{"compound": "hexagonal CaRh3Ge2", "space_group": "P6/mmm", "method": "r²SCAN", "real part ε1 of the complex permittivity for 633 nm light": -6.0, "ε2 at 633 nm": 20}
{"compound": "RhGaAl", "space_group": "I4mm", "method": "r²SCAN", "real part ε1 of the complex permittivity for 633 nm light": 14, "ε2 at 633 nm": 11}
{"compound": "tetragonal La3MgZn2", "space_group": "P4/mmm", "method": "r²SCAN", "real part ε1 of the complex permittivity for 633 nm light": -5.8, "ε2 at 633 nm": 21}
{"compound": "tetragonal Sc4Ru3Cu", "space_group": "P4/mmm", "method": "r²SCAN", "real part ε1 of the complex permittivity for 633 nm light": -1.7, "ε2 at 633 nm": 16}
{"compound": "orthorhombic URuH5", "space_group": "Immm", "method": "r²SCAN", "real part ε1 of the complex permittivity for 633 nm light": 6.5, "ε2 at 633 nm": 4.0}
{"compound": "orthorhombic Au5ZnIn", "space_group": "Cmcm", "method": "r²SCAN", "real part ε1 of the complex permittivity for 633 nm light": -18, "ε2 at 633 nm": 18}
{"compound": "monoclinic PdAu2Sn2Sb2", "space_group": "C2/m", "method": "r²SCAN", "real part ε1 of the complex permittivity for 633 nm light": -14, "ε2 at 633 nm": 26}
{"compound": "rhombohedral Ta2VCr3", "space_group": "R-3m", "method": "r²SCAN", "real part ε1 of the complex permittivity for 633 nm light": 12, "ε2 at 633 nm": 47}
{"compound": "tetragonal La2MgPt2", "space_group": "P4/mbm", "method": "r²SCAN", "real part ε1 of the complex permittivity for 633 nm light": -5.4, "ε2 at 633 nm": 12}
{"compound": "orthorhombic La4Ni3Zn", "space_group": "Pmm2", "method": "r²SCAN", "real part ε1 of the complex permittivity for 633 nm light": -3.0, "ε2 at 633 nm": 20}
{"compound": "monoclinic Sr3Mg2Ag4", "space_group": "C2/m", "method": "r²SCAN", "real part ε1 of the complex permittivity for 633 nm light": -13, "ε2 at 633 nm": 11}
{"compound": "tetragonal ThSbTe", "space_group": "P4/nmm", "method": "r2SCAN+rVV10", "real part ε1 of the complex permittivity for 633 nm light": 9.1, "ε2 at 633 nm": 5.7}
{"compound": "trigonal HfZr3C2S2", "space_group": "P3m1", "method": "r²SCAN", "real part ε1 of the complex permittivity for 633 nm light": -0.52, "ε2 at 633 nm": 11}
{"compound": "MgZn3Al3", "space_group": "P63/m", "method": "r²SCAN", "real part ε1 of the complex permittivity for 633 nm light": -45, "ε2 at 633 nm": 25}
{"compound": "Sc5RhAl4", "space_group": "P4/mmm", "method": "r²SCAN", "real part ε1 of the complex permittivity for 633 nm light": -1.4, "ε2 at 633 nm": 28}
{"compound": "rhombohedral Ca2IrZn", "space_group": "R3m", "method": "r2SCAN+rVV10", "real part ε1 of the complex permittivity for 633 nm light": -2.7, "ε2 at 633 nm": 14}
{"compound": "orthorhombic Ta3WMo8", "space_group": "Immm", "method": "r²SCAN", "real part ε1 of the complex permittivity for 633 nm light": -0.42, "ε2 at 633 nm": 25}
{"compound": "tetragonal ScHf4Ru5", "space_group": "P4/mmm", "method": "r²SCAN", "real part ε1 of the complex permittivity for 633 nm light": 3.8, "ε2 at 633 nm": 25}
{"compound": "tetragonal HfNbIr6", "space_group": "P4/mmm", "method": "r²SCAN", "real part ε1 of the complex permittivity for 633 nm light": 18, "ε2 at 633 nm": 25}
{"compound": "TiW2B2", "space_group": "P4/mbm", "method": "r²SCAN", "real part ε1 of the complex permittivity for 633 nm light": 6.2, "ε2 at 633 nm": 28}
{"compound": "tetragonal Rh3Ir", "space_group": "I4/mmm", "method": "r²SCAN", "real part ε1 of the complex permittivity for 633 nm light": -36, "ε2 at 633 nm": 37}
{"compound": "hexagonal Sc5ZnSn3", "space_group": "P63/mcm", "method": "r²SCAN", "real part ε1 of the complex permittivity for 633 nm light": 1.7, "ε2 at 633 nm": 18}
{"compound": "orthorhombic Au4In3Ge", "space_group": "Pmm2", "method": "r²SCAN", "real part ε1 of the complex permittivity for 633 nm light": -26, "ε2 at 633 nm": 24}
{"compound": "tetragonal MnPt5Ag2", "space_group": "I4/mmm", "method": "r²SCAN", "real part ε1 of the complex permittivity for 633 nm light": -10, "ε2 at 633 nm": 23}